Q: What does WC give for Ta3RhPt2 in P4/mmm?
A: The unit cell volume (6 atoms) is 94.97 Å³ and the volume per atom is 15.83 Å³.

Q: What does DFT-r2SCAN give for AgK₆F₁₂ in #148?
A: The unit cell volume (hexagonal axes) is 1078 Å³ and the number of formula units Z is 3.

Task: estimate the DFT-r2SCAN result for Fe2TiIn in P4/mmm.
Answer: cell volume (4 atoms) 60.92 Å³

Task: estimate the DFT-HSE06 result for LaSnO in R-3m.
Answer: volume of the unit cell (hexagonal axes) 420.7 Å³, number of formula units Z 6 and volume per atom 23.37 Å³

Task: estimate the DFT (LDA) result for SnGaZn₂Ba in #107.
Answer: unit cell volume (10 atoms) 219.8 Å³

Q: What does SevenNet-0 (machine-learned potential) give for NiCo₂Si₆ in #71?
A: The volume of the conventional unit cell is 234.1 Å³ and the number of atoms in the cell is 18.

Task: estimate the DFT-r2SCAN result for AlNbTa₆ in #24.
Answer: volume of the conventional unit cell 569.6 Å³, number of formula units Z 4 and volume per atom 17.80 Å³

Task: estimate the DFT-PBE result for AlGaAsSb in #156.
Answer: cell volume V 108.6 Å³ and number of formula units Z 1

Q: What does vdW-DF-C09 give for GaBNSb in #25?
A: The volume of the unit cell is 132.5 Å³, the number of atoms in the cell is 8 and the volume per atom is 16.57 Å³.

Task: estimate the r²SCANh result for ZnMg₃Si₃As₆Te in #146.
Answer: cell volume V (hexagonal axes) 1003 Å³, number of formula units Z 3 and volume per atom 23.89 Å³

Task: estimate the MACE-MPA-0 (machine-learned potential) result for AlBiS2 in C2/c.
Answer: cell volume V (Z = 4) 357.5 Å³ and volume per atom 22.34 Å³

Task: estimate the optB86b-vdW result for Sn₂CuCo in #164.
Answer: conventional cell volume (Z = 1) 70.75 Å³